Computed values

With HSE06 + SOC, we obtain for an In0.9375Ga0.0625Sb/In0.375Ga0.625Sb heterostructure grown on In0.6875Al0.3125Sb(110) (remark: a layer has next to no gap) a conduction band lineup (In0.375Ga0.625Sb measured from In0.9375Ga0.0625Sb) of -0.212 eV and a computed band gap of In0.375Ga0.625Sb of -0.105 eV.
With HSE06 + SOC, we obtain for an In0.3125Ga0.6875P/GaAs heterostructure grown on GaAs(001) a conduction band lineup (GaAs measured from In0.3125Ga0.6875P) of -0.264 eV, a valence band lineup (In0.3125Ga0.6875P measured from GaAs) of -0.392 eV, a computed band gap of In0.3125Ga0.6875P of 1.96 eV and a computed band gap of GaAs of 1.30 eV.
With HSE06 + SOC, we obtain for an InAs/InAs0.75P0.25 heterostructure grown on InAs(001) a conduction band lineup (InAs0.75P0.25 measured from InAs) of 0.112 eV, a valence band lineup (InAs measured from InAs0.75P0.25) of 0.059 eV, a computed band gap of InAs of 0.300 eV and a computed band gap of InAs0.75P0.25 of 0.471 eV.
Calculations on an Al0.6875Ga0.3125N/GaN heterostructure grown on GaN(0001) with HSE06 + SOC yield a conduction band lineup (GaN measured from Al0.6875Ga0.3125N) of -0.814 eV, a computed band gap of Al0.6875Ga0.3125N of 4.45 eV and a computed band gap of GaN of 3.22 eV.
With HSE06 + SOC, we obtain for a GaAs0.625P0.375/In0.3125Ga0.6875P heterostructure grown on GaAs0.625P0.375(001) a conduction band lineup (In0.3125Ga0.6875P measured from GaAs0.625P0.375) of 0.026 eV, a valence band lineup (GaAs0.625P0.375 measured from In0.3125Ga0.6875P) of 0.304 eV, a computed band gap of GaAs0.625P0.375 of 1.817 eV and a computed band gap of In0.3125Ga0.6875P of 2.146 eV.
Calculations on a GaAs/In0.8125Ga0.1875As0.0625P0.9375 heterostructure grown on GaAs(001) with HSE06 + SOC yield a conduction band lineup (In0.8125Ga0.1875As0.0625P0.9375 measured from GaAs) of -0.102 eV, a valence band lineup (GaAs measured from In0.8125Ga0.1875As0.0625P0.9375) of 0.294 eV, a computed band gap of GaAs of 1.30 eV and a computed band gap of In0.8125Ga0.1875As0.0625P0.9375 of 1.50 eV.
With HSE06 + SOC, we obtain for a Si0.75Ge0.25/Si heterostructure grown on Si0.25Ge0.75(001) a conduction band lineup (Si measured from Si0.75Ge0.25) of -0.198 eV, a valence band lineup (Si0.75Ge0.25 measured from Si) of 0.122 eV, a computed band gap of Si0.75Ge0.25 of 0.704 eV and a computed band gap of Si of 0.627 eV. When the interface of Si with Si0.75Ge0.25 is measured, the conduction band offset is 20 meV (Si0.75Ge0.25's edge is the higher, film, SiGe compressively strained on unstrained Si, type II, heavily doped, uncertainty at least 60 meV, X-ray photoelectron spectroscopy) and the valence band offset is 180 meV (Si0.75Ge0.25's edge is the higher, film, strained, on unstrained Si (y = 0), error 60 meV, in situ x-ray photoemission).
With HSE06 + SOC, we obtain for GaAs0.125P0.875/Al0.5Ga0.5As on GaAs(001) a conduction band lineup (Al0.5Ga0.5As measured from GaAs0.125P0.875) of 0.286 eV, a valence band lineup (GaAs0.125P0.875 measured from Al0.5Ga0.5As) of 0.056 eV, a computed band gap of GaAs0.125P0.875 of 1.615 eV and a computed band gap of Al0.5Ga0.5As of 1.956 eV.
Calculations on Al0.4375Ga0.5625Sb/ZnSe0.125Te0.875 on GaSb(110) with HSE06 + SOC (remark: this method failed a lab check: barrier for electrons) yield a conduction band lineup (ZnSe0.125Te0.875 measured from Al0.4375Ga0.5625Sb) of -0.0363 eV.
Calculations on an In0.1875Al0.8125P/Al0.1875Ga0.8125As0.3125P0.6875 heterostructure grown on GaP(001) with HSE06 + SOC yield a conduction band lineup (Al0.1875Ga0.8125As0.3125P0.6875 measured from In0.1875Al0.8125P) of 0.436 eV, a valence band lineup (In0.1875Al0.8125P measured from Al0.1875Ga0.8125As0.3125P0.6875) of -0.549 eV, a computed band gap of In0.1875Al0.8125P of 2.07 eV and a computed band gap of Al0.1875Ga0.8125As0.3125P0.6875 of 1.96 eV.
With HSE06 + SOC, we obtain for a ZnO/Mg0.3125Cd0.125Zn0.5625O heterostructure grown on ZnO(0001) a conduction band lineup (Mg0.3125Cd0.125Zn0.5625O measured from ZnO) of 0.0973 eV, a computed band gap of ZnO of 2.47 eV and a computed band gap of Mg0.3125Cd0.125Zn0.5625O of 2.69 eV.
With a dielectric-dependent hybrid + SOC, we obtain for an AgSbO3/LaAl0.75Sc0.25O3 heterostructure grown on LaAl0.75Sc0.25O3(001) (remark: this method failed a lab check: barrier for electrons) a conduction band lineup (LaAl0.75Sc0.25O3 measured from AgSbO3) of 4.130 eV.
With HSE06 + SOC, we obtain for Zn0.1875Mg0.8125Te/Zn0.1875Mg0.8125Se0.25Te0.75 on Zn0.1875Mg0.8125Se0.25Te0.75(001) a conduction band lineup (Zn0.1875Mg0.8125Se0.25Te0.75 measured from Zn0.1875Mg0.8125Te) of -0.266 eV, a valence band lineup (Zn0.1875Mg0.8125Te measured from Zn0.1875Mg0.8125Se0.25Te0.75) of 0.127 eV, a computed band gap of Zn0.1875Mg0.8125Te of 2.75 eV and a computed band gap of Zn0.1875Mg0.8125Se0.25Te0.75 of 2.61 eV.
Calculations on In0.3125Ga0.6875As/In0.875Ga0.125As on In0.375Al0.625As(001) with HSE06 + SOC yield a conduction band lineup (In0.875Ga0.125As measured from In0.3125Ga0.6875As) of -0.215 eV, a valence band lineup (In0.3125Ga0.6875As measured from In0.875Ga0.125As) of -0.128 eV, a computed band gap of In0.3125Ga0.6875As of 0.719 eV and a computed band gap of In0.875Ga0.125As of 0.376 eV.
Calculations on a GaAs/AlAs0.5625P0.4375 heterostructure grown on GaAs(110) with HSE06 + SOC yield a conduction band lineup (AlAs0.5625P0.4375 measured from GaAs) of -0.045 eV, a valence band lineup (GaAs measured from AlAs0.5625P0.4375) of 0.730 eV, a computed band gap of GaAs of 1.304 eV and a computed band gap of AlAs0.5625P0.4375 of 1.989 eV.
Calculations on a Hg0.5Zn0.5S/In0.375Al0.625P heterostructure grown on GaAs(110) with HSE06 + SOC (remark: this method failed a lab check: barrier for electrons) yield a conduction band lineup (In0.375Al0.625P measured from Hg0.5Zn0.5S) of 0.934 eV.
Calculations on an In0.1875Al0.125Ga0.6875As/Al0.3125Ga0.6875As0.8125P0.1875 heterostructure grown on GaAs(001) with HSE06 + SOC yield a conduction band lineup (Al0.3125Ga0.6875As0.8125P0.1875 measured from In0.1875Al0.125Ga0.6875As) of 0.383 eV, a valence band lineup (In0.1875Al0.125Ga0.6875As measured from Al0.3125Ga0.6875As0.8125P0.1875) of 0.252 eV, a computed band gap of In0.1875Al0.125Ga0.6875As of 1.23 eV and a computed band gap of Al0.3125Ga0.6875As0.8125P0.1875 of 1.86 eV.
Calculations on a BaZrO3/SrZrO3 heterostructure grown on SrZrO3(001) with a dielectric-dependent hybrid + SOC (remark: this method failed a lab check: barrier for electrons) yield a conduction band lineup (SrZrO3 measured from BaZrO3) of 0.523 eV.
With HSE06 + SOC, we obtain for a Zn0.625Cd0.375Te/GaSb heterostructure grown on GaSb(110) (remark: this method failed a lab check: barrier for electrons) a conduction band lineup (GaSb measured from Zn0.625Cd0.375Te) of -0.388 eV.
Calculations on a Si0.3125Ge0.6875/Si0.125Ge0.875 heterostructure grown on Si0.25Ge0.75(001) with HSE06 + SOC yield a conduction band lineup (Si0.125Ge0.875 measured from Si0.3125Ge0.6875) of 0.127 eV, a valence band lineup (Si0.3125Ge0.6875 measured from Si0.125Ge0.875) of -0.169 eV, a computed band gap of Si0.3125Ge0.6875 of 0.900 eV and a computed band gap of Si0.125Ge0.875 of 0.858 eV.
With HSE06 + SOC, we obtain for a GaAs0.125Sb0.875/Al0.875Ga0.125As0.125Sb0.875 heterostructure grown on AlAs0.25Sb0.75(001) a conduction band lineup (Al0.875Ga0.125As0.125Sb0.875 measured from GaAs0.125Sb0.875) of 0.434 eV, a valence band lineup (GaAs0.125Sb0.875 measured from Al0.875Ga0.125As0.125Sb0.875) of 0.371 eV, a computed band gap of GaAs0.125Sb0.875 of 0.581 eV and a computed band gap of Al0.875Ga0.125As0.125Sb0.875 of 1.39 eV.
With a dielectric-dependent hybrid + SOC, we obtain for a β-AlIn0.5Ga0.5O3/β-AlGaO3 heterostructure grown on β-Ga2O3(001) a conduction band lineup (β-AlGaO3 measured from β-AlIn0.5Ga0.5O3) of 0.730 eV, a computed band gap of β-AlIn0.5Ga0.5O3 of 5.142 eV and a computed band gap of β-AlGaO3 of 6.044 eV.
With a dielectric-dependent hybrid + SOC, we obtain for a NaSbO3/Sr0.5Pb0.5Hf0.5Ti0.5O3 heterostructure grown on SrTiO3(001) (remark: this method failed a lab check: barrier for electrons) a conduction band lineup (Sr0.5Pb0.5Hf0.5Ti0.5O3 measured from NaSbO3) of 1.93 eV.
With HSE06 + SOC, we obtain for MgS/Zn0.6875Mg0.3125Se on GaAs(001) a conduction band lineup (Zn0.6875Mg0.3125Se measured from MgS) of -0.508 eV, a valence band lineup (MgS measured from Zn0.6875Mg0.3125Se) of -1.435 eV, a computed band gap of MgS of 4.534 eV and a computed band gap of Zn0.6875Mg0.3125Se of 2.591 eV.